DFT results

According to vdW-DF-cx, CsCl-type VRu has a cell volume V (Z = 1) of 26.56 Å³.
According to r²SCAN+U+rVV10, monoclinic FrTiCl3 [C2/m] has a conventional cell volume of 576.8 Å³, a number of formula units Z of 4 and a volume per atom of 28.84 Å³.
According to LDA, Ga2PN [P-4m2] has a cell volume V (Z = 1) of 59.99 Å³.
At the rev-vdW-DF2 level, monoclinic Mg2Ga2Te2Se3 [C2/m] shows a unit cell volume of 467.3 Å³ and a number of atoms in the cell of 18.
According to r²SCAN+rVV10, triclinic Ti2Pt2Se3STe4 [P1] has a unit cell volume (12 atoms) of 288.1 Å³.
At the r²SCAN level, tetragonal MnRuAl2 [P4/mmm] shows a cell volume of 54.68 Å³ and a number of formula units Z of 1.
At the LDA level, δ-gallium selenide [P6_3mc] shows a cell volume (Z = 8) of 380.0 Å³.
At the MACE-MPA-0+D3(BJ) (machine-learned potential) level, rhombohedral yttrium oxychloride shows a unit cell volume (hexagonal axes) of 356.2 Å³, a number of formula units Z of 6 and a volume per atom of 19.79 Å³.
According to optB86b-vdW, rhombohedral YZr2 [R-3m] has a unit-cell volume (hexagonal axes) of 226.2 Å³ and a number of formula units Z of 3.
At the r²SCAN level, cubic NbRhIrCu [F-43m] shows a volume of the conventional unit cell (Z = 4) of 230.1 Å³ and a volume per atom of 14.38 Å³.
At the EAM (force field) level, tetragonal CuNi [P4/mmm] shows a unit cell volume of 68.22 Å³, a number of formula units Z of 3 and a volume per atom of 11.37 Å³.
According to r²SCAN, Au2PSe [R-3m] has a volume of the unit cell (hexagonal axes) of 224.2 Å³, a number of atoms in the cell of 12 and a volume per atom of 18.68 Å³.
According to PBE, monoclinic MgCd3O4 [Cm] has a unit cell volume of 252.1 Å³, a number of formula units Z of 2 and a volume per atom of 15.75 Å³.
According to PET-OMat-S+D3(BJ) (machine-learned potential), monoclinic Ca2LaInS4 [P2/m] has a unit-cell volume of 197.3 Å³ and a number of atoms in the cell of 8.
At the r²SCAN+D4 level, tetragonal PN4H8I [P4/nbm] shows a cell volume V (28 atoms) of 341.0 Å³.
According to HSE06, hexagonal BaNiAs [P-6m2] has a volume of the unit cell of 71.47 Å³, a number of atoms in the cell of 3 and a volume per atom of 23.82 Å³.
According to r²SCAN, Y6MgNi2 [Immm] has a unit-cell volume (Z = 4) of 933.1 Å³.
According to LDA, InGaMgO4 [R3m] has a unit cell volume (hexagonal axes) of 238.4 Å³ and a number of formula units Z of 3.
At the r²SCAN level, hexagonal MgAg3Zn3 [P6_3/m] shows a volume of the unit cell (Z = 2) of 223.7 Å³ and a volume per atom of 15.98 Å³.
According to r²SCANh, orthorhombic CaPd3O4 [Cmmm] has a conventional cell volume of 193.8 Å³, a number of atoms in the cell of 16 and a volume per atom of 12.11 Å³.
According to r²SCAN, rhombohedral Na3TaTe4 [R3m] has a cell volume (hexagonal axes, 24 atoms) of 781.3 Å³.
At the HSE06 level, rhombohedral In4GaP3Sb2 [R3m] shows a unit cell volume (hexagonal axes) of 845.7 Å³, a number of formula units Z of 3 and a volume per atom of 28.19 Å³.
At the r²SCAN level, monoclinic Ti3CTe3 [P2_1/m] shows a cell volume V (14 atoms) of 297.2 Å³.
According to r²SCAN, AlGaNAs [P1] has a volume of the unit cell of 262.5 Å³, a number of atoms in the cell of 16 and a volume per atom of 16.41 Å³.
According to r²SCAN+rVV10, orthorhombic Sr2HfS4 [Pbam] has a unit cell volume of 344.7 Å³ and a number of formula units Z of 2.
At the HSE06 level, tetragonal Ge9Si [I-4] shows a unit cell volume (20 atoms) of 452.7 Å³.
According to PBEsol, SbBN2 [P3m1] has a unit cell volume (Z = 1) of 42.42 Å³ and a volume per atom of 10.61 Å³.
At the PBE0 level, monoclinic Si2AsPCl2 [P2_1] shows a cell volume of 322.9 Å³ and a number of atoms in the cell of 12.
At the PET-OMAD-S (machine-learned potential) level, trigonal SrMg2SbBi [P3m1] shows a volume of the conventional unit cell (Z = 1) of 152.2 Å³.
According to PBEsol, monoclinic MgCdHgSnO4 [Cm] has a volume of the unit cell of 237.8 Å³ and a number of atoms in the cell of 16.
At the PBEsol level, LaThPbSb [Pmm2] shows a unit-cell volume of 527.7 Å³ and a number of atoms in the cell of 16.
According to MACE-MPA-0 (machine-learned potential), hexagonal YHf2Zr [P-6m2] has a unit cell volume (4 atoms) of 98.63 Å³.